First-principles data

[r2SCAN+rVV10] PtSc2S4 (Immm, no. 71): volume of the conventional unit cell (14 atoms) = 281.8 Å³
[vdW-DF-cx] KCO2H (Cmcm, no. 63): conventional cell volume = 271.3 Å³, number of atoms in the cell = 20
[mBEEF] MoTi3C4 (I4/mmm, no. 139): unit cell volume = 160.2 Å³, number of formula units Z = 2
[r2SCAN] Li2HoIO6 (R-3, no. 148): conventional cell volume (hexagonal axes) = 343.2 Å³, number of formula units Z = 3, volume per atom = 11.44 Å³
[GFN1-xTB (tight binding)] ZrTi3O8 (C222, no. 21): volume of the unit cell = 259.9 Å³, number of formula units Z = 2
[vdW-DF2] antiperovskite silver sulfide iodide (Pm-3m, no. 221): cell volume (Z = 1) = 136.7 Å³
[PBEsol] ScAlN2 (P4/mmm): conventional cell volume = 39.66 Å³, number of formula units Z = 1, volume per atom = 9.914 Å³
[r2SCAN+rVV10] Hg3Sb2O6 (P-31m, no. 162): conventional cell volume = 246.6 Å³, number of formula units Z = 1
[PET-MAD-S 1.6 (machine-learned potential)] cubic perovskite lead titanate: unit cell volume = 60.89 Å³, number of atoms in the cell = 5
[r2SCAN+rVV10] Ti3OsSe8 (C2/m, no. 12): cell volume = 513.6 Å³, number of formula units Z = 2, volume per atom = 21.40 Å³
[rev-vdW-DF2] Ge2ZrF8 (C2/m, no. 12): conventional cell volume (Z = 2) = 346.9 Å³, volume per atom = 15.77 Å³
[LDA] Ti6RuPd (Pm-3, no. 200): conventional cell volume (8 atoms) = 119.4 Å³
[HSE06] yttrium niobate (I41/amd, no. 141): volume of the unit cell (24 atoms) = 347.8 Å³
[HSE06] MoCo2Cu (I4/mmm, no. 139): unit cell volume = 91.91 Å³, number of atoms in the cell = 8, volume per atom = 11.49 Å³
[GFN1-xTB (tight binding)] dhcp silver: cell volume V (4 atoms) = 75.69 Å³
[r2SCAN] Ca3Ag3SbP2 (P-62m, no. 189): conventional cell volume = 389.3 Å³, number of atoms in the cell = 18, volume per atom = 21.63 Å³